DFT results

Mg₃ZnAl in C2/m by r²SCAN => Zn-3d N(EF) per eV per Zn atom 0.006, Al-3p N(EF) per eV per Al atom 0.42
Ni14ZnGa in Amm2 by r²SCAN => Ni-3d N(EF) per eV per Ni atom 1.07, Zn-3d N(EF) per eV per Zn atom 0.013, Ga-4s N(EF) per eV per Ga atom 0.067, Ga-4p N(EF) per eV per Ga atom 0.23